[DFT (r2SCAN)] La3Ag2Au [P4/mmm]: unit cell volume (6 atoms) = 164.8 Å³
[r²SCAN-L] Ca4Ga2Al [No. 166]: unit-cell volume (hexagonal axes, 21 atoms) = 572.9 Å³
[r²SCAN+rVV10] LiZnGaSe3 [No. 8]: unit-cell volume (12 atoms) = 272.6 Å³, volume per atom = 22.72 Å³
[MACE-MPA-0 (machine-learned potential)] Ba2LaFeO6 [No. 225] (remark: not the ground state): unit-cell volume (40 atoms) = 612.0 Å³
[Tersoff (force field)] beta-quartz silicon(IV) oxide: cell volume V = 128.5 Å³, number of formula units Z = 3
[r²SCAN+rVV10] Rb2GaAlTe4 [No. 70]: unit-cell volume = 2436 Å³, number of atoms in the cell = 64
[DFT (r2SCAN)] CuPtSbS3 [P212121]: unit cell volume = 473.5 Å³, number of formula units Z = 4
[DFT-PBEsol] Ba2Ca4Se5S [No. 5]: unit cell volume (Z = 2) = 676.6 Å³